r²SCAN gives V3Mn3Si2 in R32 an interband ε2 (0.5 eV) of 54, an interband ε2 (0.75 eV) of 42, an interband ε2 (1 eV) of 35, an interband ε2 (1.25 eV) of 35, an interband ε2 (1.5 eV) of 35 and an interband ε2 (2 eV) of 31.
r²SCAN gives the magnesium nickel copper germanide Mg2NiCuGe2 in Ibam an interband ε2 (3 eV) of 14 and an interband ε2 (5 eV) of 8.5.
r²SCAN predicts that the Zr-Ni-Ir compound Zr2NiIr in P2_1/m has an interband ε2 (0.5 eV) of 67, an interband ε2 (0.75 eV) of 54, an interband ε2 (1 eV) of 36, an interband ε2 (1.25 eV) of 30, an interband ε2 (1.5 eV) of 29 and an interband ε2 (2 eV) of 23.
r²SCAN predicts that the Ca-Au-Ga compound Ca3Au7Ga4 in C2/m has an interband ε2 (3 eV) of 8.4 and an interband ε2 (5 eV) of 5.3.
r²SCAN predicts that the Ca-Zn-Ga compound Ca6ZnGa5 in Cmmm has an interband ε2 (3 eV) of 8.4 and an interband ε2 (5 eV) of 4.5.
r²SCAN predicts that La4AgZn3 in P4/mmm has an interband ε2 (3 eV) of 7.7 and an interband ε2 (5 eV) of 6.9.
r²SCAN gives TiNiGa in P-62m an interband ε2 (0.5 eV) of 14, an interband ε2 (0.75 eV) of 27, an interband ε2 (1 eV) of 32, an interband ε2 (1.25 eV) of 30, an interband ε2 (1.5 eV) of 36 and an interband ε2 (2 eV) of 29.
r²SCAN predicts that ZrFeP in P4/nmm has an interband ε2 (3 eV) of 14 and an interband ε2 (5 eV) of 8.6.